Computed values

crystal & space group & functional & result \\
\hline
RbTiO(AsO4) & Pna21 & PBE+D3 & volume of the conventional unit cell (Z = 8) 966.4 Å³ \\
Mn3 Nb12 W1 & Fm-3 & r²SCAN & volume of the conventional unit cell 1115 Å³; number of formula units Z 4 \\
Au1 Ge2 O48 Si21 & C2 & PBE0 & volume of the conventional unit cell 1937 Å³; number of formula units Z 2; volume per atom 13.45 Å³ \\
CrHfN2 & R-3m & r²SCAN & volume of the conventional unit cell (hexagonal axes) 122.4 Å³; number of formula units Z 3; volume per atom 10.20 Å³ \\
Cd2 Hg1 Ni6 Pb3 & P-6m2 & PBE & volume of the conventional unit cell (Z = 1) 220.1 Å³ \\
Fe9CoPt2 & C2/m & PBEsol & volume of the conventional unit cell (24 atoms) 288.8 Å³ \\
hexagonal cadmium telluride & P6$_{3}$mc & LDA & volume of the conventional unit cell 132.5 Å³; number of formula units Z 2; volume per atom 33.13 Å³ \\
cadmium cyanamide & R-3m & PBEsol & volume of the conventional unit cell (hexagonal axes, 12 atoms) 157.3 Å³ \\